crystal; symmetry; functional; remark; result
TaNi4P2; P42/mnm; r²SCAN+rVV10; -; "second-highest principal plasma energy divided by the highest 0.90; α_sol (flat surface) 44 %; daylight transmittance at a film thickness of 10 nm 30 %; −ε′/ε″ (633 nm) 0.00; optical reflectance for 633 nm light 49 %; polarization contrast in reflectance at 633 nm 5 points"
HgAg₂GeTeSe₃; Cm, #8; r²SCAN+rVV10; only rough, in a semimetal; second-highest principal plasma energy divided by the highest 0.52
AuZr₂Hf₂C₃; P6₃/mmc, #194; r2SCAN; -; "second-highest principal plasma energy divided by the highest 1; α_sol (flat surface) 47 %; daylight transmittance at a film thickness of 10 nm 36 %; −ε′/ε″ (633 nm) 0.16; optical reflectance for 633 nm light 55 %; polarization contrast in reflectance at 633 nm 12 points"